crystal; symmetry; method; result
cubic rubidium manganese fluoride; -; PET-OMat-S+D3(BJ) (machine-learned potential); unit cell volume (Z = 1) 78.60 Å³
InAu4Mg2Ca; R-3m; r2SCAN meta-GGA; "unit cell volume (hexagonal axes) 483.6 Å³; number of formula units Z 3"
PtFe4Cr; F-43m; HSE06 hybrid DFT; "unit cell volume 330.5 Å³; number of atoms in the cell 24"
ordered Ga0.5In0.5Sb; C2/m; r2SCAN meta-GGA; "unit cell volume (8 atoms) 202.9 Å³; volume per atom 25.37 Å³"